Formula; Symmetry; Theory; Colour CIELAB (L*); Colour CIELAB (a*); Colour CIELAB (b*); Colour CIELAB (C*)
Fe7Co; Im-3m; r²SCAN; 77; 1; 0.00; 1
Al1 Co2 Zn1; P4/mmm; r²SCAN; 79; -1; 5; 5
As1 O1 Ru1 Sm1; P4/nmm; r²SCAN; 73; -3; 7; 7
Ba7 Na3 Pd2; Cmmm; r²SCAN; 76; 9; 14; 17
Au1 Ga7 La2; P4mm; r²SCAN; 82; 2; -1; 2
V11Pt; Immm; r²SCAN; 80; 1; 2; 3
Ba2MgZn4In3; P-4m2; r²SCAN; 79; 0.00; 0.00; 0.00
DyTiGe; P4/nmm; r²SCAN; 74; 2; -4; 5
GdCoAl5; P4/mmm; r²SCAN; 75; 0.00; -5; 5
Ga4 Pd3 Pt1 Y2; P-4m2; r²SCAN; 80; 4; 12; 13
Hf1 Si1 V1; P4/nmm; r²SCAN; 79; -1; 2; 2
Al2 Pd3 Zn3; P-62m; r²SCAN; 82; 1; 3; 3
Ga8 Rh1 Zr2; P4/mmm; r²SCAN; 79; 0.00; 2; 2
HgIn2F2; I4/mmm; r²SCAN; 70; 3; -8; 8
Al8 Fe4 Yb1; I4/mmm; r²SCAN; 74; 1; 0.00; 1
Ga2 La1 Ni1 Pd1; P4/nmm; r²SCAN; 79; 1; 8; 8
Au2 Sb1 Te1; R-3m; r²SCAN; 88; 4; 1; 4
Ga2 Mn1 Ru3; Cmmm; r²SCAN; 73; 5; -5; 7
AlB2-type YB2; P6/mmm; r²SCAN; 65; 0.00; 6; 6
LaMgPtAu; R3m; r²SCAN; 78; 0.00; 16; 16
Cu4 Ge2 Y1; Cmmm; r²SCAN; 78; 0.00; 4; 4
Ba3Ge2Bi3; C2/m; r²SCAN+rVV10; 71; 1; -3; 3
NiRu4Ga5; P4/mmm; r²SCAN; 69; -4; -5; 6
Rh2 Ru1 Ta1; P4/mmm; r²SCAN; 82; -1; -2; 2